First-principles data

With LDA, we obtain for Ru2RhCoAl4 (R3m, no. 160) a N(E) within ~0.2 eV of E_F of 0.498 states/eV per atom.

With r2SCAN, we obtain for Ag14ZnSn (Amm2, no. 38) a shortest Ag–Ag bond length of 2.87 angstrom, a d_NN(Ag–Zn) of 2.89 angstrom and a d_NN(Ag–Sn) of 2.91 angstrom.

With r2SCAN+rVV10 with HSE06 band edges, we obtain for P6422 TaSi2(10-10) on Pbam Pb3O4(100) (remark: this method failed a lab check: a barrier's change between two metals on one substrate) a Schottky barrier height for electrons of 0.05 eV and a Schottky barrier height for holes of 1.69 eV.

Calculations on Ti8CN7 (Fm-3m, no. 225) (at 300 K) with r2SCAN yield a frequency at which the normalised accumulated lattice thermal conductivity reaches 50% of 151 cm-1 and a frequency at which the normalised accumulated lattice thermal conductivity reaches 90% of 209 cm-1.